DFT results

crystal, symmetry, theory, shear modulus [GPa], Young's modulus [GPa]
rhombohedral V₃Mo₃Ge₂, R32, r2SCAN, 126, 320
cubic NpTc₃C, Pm-3m, r2SCAN, 114, 295